Compound  Space group  System  Method  Result
Zr4C2BiSb  P-6m2  -  DFT-r2SCAN  width of hyperbolic range 0.00 eV; mean interband ε2 from 800 to 2500 nm 30
BaMg5Sb4  P-3m1  evaluated at temperature T = 300 K  r2SCAN+rVV10  cubic forces at classical thermal displacements percent of harmonic 22; four phonon percent of heat carrying phonons scattering 17; tunnelling percent of conductivity 14